{"formula": "cubic W6GaAl", "sg": "#200", "xc": "PET-OMat-S (machine-learned potential)", "cell volume [Å³]": 125.3, "number of formula units Z": 1, "volume per atom [Å³]": 15.66}
{"formula": "monoclinic Na3LiC2O6", "sg": "#8", "xc": "MACE-MPA-0 (machine-learned potential)", "unit cell volume [Å³]": 297.9, "number of formula units Z": 2, "volume per atom [Å³]": 12.41}
{"formula": "trigonal TiCu", "sg": "#156", "xc": "PET-OMAD-S (machine-learned potential)", "conventional cell volume (4 atoms) [Å³]": 55.81}
{"formula": "zinc-blende silver(I) chloride", "xc": "rev-vdW-DF2", "cell volume V (8 atoms) [Å³]": 216.0}
{"formula": "monoclinic Ca3Cu8Ga3", "sg": "#12", "xc": "r²SCAN", "unit cell volume (Z = 2) [Å³]": 459.8}
{"formula": "tetragonal BiInH6", "sg": "#139", "xc": "PBEsol", "unit cell volume [Å³]": 255.5, "number of atoms in the cell": 16, "volume per atom [Å³]": 15.97}
{"formula": "monoclinic W2V2Si3Ge", "sg": "#6", "xc": "r²SCAN", "cell volume [Å³]": 114.2, "number of formula units Z": 1}
{"formula": "orthorhombic W4Mn3Cr5Ge2Si2", "sg": "#42", "xc": "MACE-MPA-0 (machine-learned potential)", "unit cell volume [Å³]": 829.8, "number of atoms in the cell": 64}